[GFN1-xTB (tight binding)] Si5Ge3Sn2 [R3m, #160]: volume of the unit cell (hexagonal axes) = 739.6 Å³, number of atoms in the cell = 30
[PET-OMat-S (machine-learned potential)] HfTa2Zn3 [P4/mmm, #123]: conventional cell volume = 100.6 Å³, number of formula units Z = 1
[r2SCAN] VPtGa [P21/m, #11]: volume of the conventional unit cell = 87.66 Å³, number of formula units Z = 2
[HSE06] TiPS [Immm, #71]: unit-cell volume = 181.1 Å³, number of formula units Z = 4, volume per atom = 15.09 Å³